DFT (r2SCAN) gives orthorhombic Ti2GaSi (space group No. 38) an average interband ε₂ between 800 and 2500 nm of 29.